Task: estimate the r2SCAN meta-GGA result for Au5ZnSn in P4/mmm, #123.
Answer: energy above hull 109 meV/atom, cohesive energy 3.13 eV/atom, states at Fermi level 0.32 per eV per atom, unenhanced Sommerfeld coefficient 5.32 mJ/(mol K²), density 14.79 g/cm³ and formation energy with spin-orbit coupling -0.002 eV/atom

Q: What does r²SCAN+rVV10 give for Si-doped Nb2O5 glass (13 cation % Si) (remark: a learned potential made the glass; the cells have voids)?
A: The vibrational entropy at 300 K is 2.29 k_B per atom and the zero-point energy is 75.4 meV/atom.

Q: What does r2SCAN meta-GGA give for ST12 Ge?
A: The lowest optical phonon at the zone centre (negative if imaginary) is 63.44 cm⁻¹, the mean linear thermal expansion coefficient at 300 K is 7.459 10⁻⁶/K, the mean Grüneisen parameter at 300 K is 0.733, the heat capacity at constant pressure at 300 K is 23.41 J/(mol K) and the entropy at 298.15 K is 32.92 J/(mol K).
In the lab, Ge (Fd-3m) shows a Grüneisen parameter of 0.72 (298 K). In the lab, Ge (cubic, Fd-3m) shows a standard entropy of 31.09 J/(mol K) (298.15 K). In the lab, Ge (diamond (A4), Fd-3m) shows a linear thermal expansion coefficient of 6 10⁻⁶/K (mean value). In the lab, Ge (diamond structure, Fd-3m) shows a heat capacity of 23.347 J/(mol K) (298.15 K).

Task: estimate the PBEsol+DMFT result for a (010)-oriented MnP-type VS surface (6.3 Å film).
Answer: electronic heat capacity coefficient γ 11.204 mJ/(mol K²)

Task: estimate the r2SCAN meta-GGA result for PtGa:Ag (4 Ag_Pt per 12 Pt sites) (remark: it fails the test of stability).
Answer: volume change on forming from the elements -11.6 %, heat of formation -0.463 eV/atom and energy above competing phases 0.078 eV/atom

Task: estimate the r²SCAN+rVV10 result for Hf-W-Ge-Ti-O glass (cation ratio Hf:W:Ge:Ti = 53:28:12:7) (remark: a learned potential made the glass; the cells have voids).
Answer: vibrational entropy at 300 K 2.44 k_B per atom and zero-point energy 72.3 meV/atom

Task: estimate the r2SCAN meta-GGA result for Ti5MoIn2 in I4/mmm, #139.
Answer: energy above hull 22 meV/atom, cohesive energy 4.45 eV/atom, states at Fermi level 0.59 per eV per atom, unenhanced Sommerfeld coefficient 11.20 mJ/(mol K²) and density 6.60 g/cm³

Q: What does PBEsol+DMFT give for Co4Al3Si in P4/mmm, #123 (at 2.5 GPa)?
A: The electronic heat capacity coefficient γ is 22.272 mJ/(mol K²).

Q: What does r2SCAN meta-GGA give for Ba3Ga3Si in Imm2?
A: The energy above hull is 28 meV/atom, the cohesive energy is 3.27 eV/atom, the states at Fermi level is 0.47 per eV per atom, the unenhanced Sommerfeld coefficient is 7.77 mJ/(mol K²) and the density is 4.82 g/cm³.

Task: estimate the r2SCAN meta-GGA result for CoRh6Ga in C2/m, #12.
Answer: energy above hull 32 meV/atom, cohesive energy 5.19 eV/atom, states at Fermi level 0.73 per eV per atom, unenhanced Sommerfeld coefficient 13.76 mJ/(mol K²) and density 11.49 g/cm³

Q: What does r2SCAN meta-GGA give for SrCu2SbAs in P4/nmm, #129?
A: The energy above hull is 12 meV/atom, the cohesive energy is 3.55 eV/atom, the states at Fermi level is 0.35 per eV per atom, the unenhanced Sommerfeld coefficient is 4.15 mJ/(mol K²), the density is 6.65 g/cm³ and the formation energy with spin-orbit coupling is -0.554 eV/atom.

Task: estimate the r2SCAN meta-GGA result for Ca2CuZn6 in P-3m1, #164.
Answer: energy above hull 66 meV/atom, cohesive energy 2.08 eV/atom, states at Fermi level 0.46 per eV per atom, unenhanced Sommerfeld coefficient 9.63 mJ/(mol K²) and density 5.53 g/cm³